First-principles data

Q: What does DFT (LDA) give for W3VSe4Te4 (space group P3m1) (remark: another spin order may be lower)?
A: The total magnetization is 0.77 μB per formula unit.

Q: What does r2SCAN+rVV10 give for SnGe2As3 (space group C2/m)?
A: The total magnetization is 0.00 μB per formula unit.

Q: What does DFT-r2SCAN give for CeB2C (space group R-3m)?
A: The total magnetization is 0.00 μB per formula unit.

Q: What does DFT-r2SCAN give for NaAg2BiF6 (space group P2_1/c)?
A: The total magnetization is 0.00 μB per formula unit.

Task: estimate the DFT-r2SCAN result for La4PtSn3 (space group Pmm2).
Answer: total magnetization 0.37 μB per formula unit

Q: What does AM05 give for barium hexafluoroiridate(IV) (BaIrF6) (space group R-3m)?
A: The total magnetization is 0.98 μB per formula unit.

Q: What does r2SCAN+rVV10 give for BaSc2O2 (space group I4/mmm)?
A: The total magnetization is 0.00 μB per formula unit.

Task: estimate the r2SCAN+rVV10 result for orthorhombic KDA.
Answer: total magnetization 0.00 μB per formula unit

Task: estimate the DFT-r2SCAN result for Ta3Mn8Zn (space group P3m1).
Answer: total magnetization 0.00 μB per formula unit

Q: What does MS0 give for Gd2Au2Sn (space group P4/mbm) (remark: other calculations of this phase find no net moment)?
A: The total magnetization is 14.52 μB per formula unit.

Q: What does r2SCAN+rVV10 give for La2NiVO6 (space group R-3) (remark: not the ground state)?
A: The total magnetization is 3.0 μB per formula unit.

Task: estimate the PBEsol+SOC result for UAsS (space group P4/nmm) (remark: doubtful: the cells may be in different spin or electronic states, so their differences needn't come from the stated change).
Answer: total magnetization 1.36 μB per formula unit

Task: estimate the DFT-r2SCAN result for Ba8NiTa16O24(PO3)(PO4)15 (space group R3).
Answer: total magnetization 0.00 μB per formula unit

Task: estimate the rev-vdW-DF2 result for W3VS2Se4Te2 (space group P3m1) (remark: another spin order may be lower).
Answer: total magnetization 0.83 μB per formula unit

Task: estimate the HSEsol result for Mg3Zn5Mo8O31(O2) (space group Pm).
Answer: total magnetization 0.00 μB per formula unit

Q: What does DFT-r2SCAN give for NaMgZnAlTe4 (space group I-4)?
A: The total magnetization is 0.00 μB per formula unit.